{"compound": "YPd₈In₂", "space_group": "C2/m, no. 12", "method": "DFT (r2SCAN)", "reflectance (450 nm) [%]": 50, "reflectance (550 nm) [%]": 54, "reflectance (633 nm) [%]": 57, "reflectance (650 nm) [%]": 58}
{"compound": "HfPdPt", "space_group": "P-3m1, no. 164", "method": "DFT (r2SCAN)", "reflectance (450 nm) [%]": 50, "reflectance (550 nm) [%]": 47, "reflectance (633 nm) [%]": 46, "reflectance (650 nm) [%]": 47}
{"compound": "SrCaRhSi", "space_group": "R3m", "method": "r²SCAN+rVV10", "reflectance (450 nm) [%]": 47, "reflectance (550 nm) [%]": 49, "reflectance (633 nm) [%]": 68, "reflectance (650 nm) [%]": 66}
{"compound": "TaNi₂Te₂S", "space_group": "P2₁/m, no. 11", "method": "r²SCAN+rVV10", "reflectance (450 nm) [%]": 42, "reflectance (550 nm) [%]": 41, "reflectance (633 nm) [%]": 41, "reflectance (650 nm) [%]": 41}